Simulation summary

CrTi2O6 (space group C2/m), transition: Curie by r2SCAN+U fit to orders → Curie-Weiss temperature from energy mapping 177 K, spin-wave bandwidth (total-energy mapping method) 90 meV, D$_{sw}$ (energy-mapping method) 82 meV Å²
Mg$_{2}$SiGeO$_{6}$ (space group #146) by GGA-PBEsol → v$_{L}$ (polycrystal) 8.784 km s⁻¹, transverse elastic wave velocity in the polycrystal 5.048 km s⁻¹, Debye temperature (elastic) 793.8 K
CoCsO$_{2}$ (space group #62) by r2SCAN+U → computed direct band gap 1.55 eV
epsilon-Ti$_{2}$N by r²SCAN → electronic density of states near the Fermi level (within about 0.2 eV) 0.454 states/eV per atom, free-carrier plasma energy averaged over all directions 3.967 eV, unscreened plasma energy in the basal plane 3.179 eV, unscreened plasma frequency along c 5.196 eV, direction-averaged resistivity scaling figure of merit (ρ$_{0λ}$) 12.74 10⁻¹⁶ Ω m², ρ$_{0λ}$ within the basal plane 20.08 10⁻¹⁶ Ω m²